Simulation summary

formula; space group; theory; magnetic moment [μB per formula unit]
MgCd2WO6; C2/m; HSEsol; 0.00